When Sr2Mg2GaSn in P2_1/m is calculated with HISS, the volume of the conventional unit cell (12 atoms) is 351.5 Å³.
We ran PBE+D3(BJ) on ordered Zr0.5Ti0.5SSe in P-3m1 and found that its volume of the conventional unit cell is 125.7 Å³ and its number of atoms in the cell is 6.
We ran SCAN0 on AgAlGeSe2S2 in C2 and found that its volume of the conventional unit cell (14 atoms) is 327.5 Å³.
When CsRb2Au3SbAs in Cm is calculated with N12, the volume of the conventional unit cell is 522.2 Å³, the number of formula units Z is 2 and the volume per atom is 32.63 Å³.
When YCo2P2 in I4/mmm is calculated with r2SCAN, the volume of the conventional unit cell is 137.5 Å³ and the number of atoms in the cell is 10.
We ran PBEsol on SrZn5 in P6/mmm and found that its volume of the conventional unit cell (6 atoms) is 106.5 Å³ and its volume per atom is 17.75 Å³.
We ran PBEsol on ordered Ga2S2Te0.5Se0.5 in Imm2 and found that its volume of the conventional unit cell (20 atoms) is 502.2 Å³ and its volume per atom is 25.11 Å³.
When hcp Hf in P6_3/mmc is calculated with PBE, the volume of the conventional unit cell is 44.84 Å³ and the number of atoms in the cell is 2.
When MgAuAl in F-43m is calculated with r2SCAN, the volume of the conventional unit cell is 237.6 Å³ and the number of formula units Z is 4.
When LaBi3O6 in P-1 is calculated with r2SCAN+rVV10, the volume of the conventional unit cell (Z = 2) is 356.4 Å³ and the volume per atom is 17.82 Å³.
When Y2Ni3PdP4 in P-4m2 is calculated with r2SCAN, the volume of the conventional unit cell is 148.4 Å³, the number of formula units Z is 1 and the volume per atom is 14.84 Å³.
We ran r2SCAN on wurtzite ZnSe in P6_3mc and found that its volume of the conventional unit cell (Z = 2) is 91.02 Å³.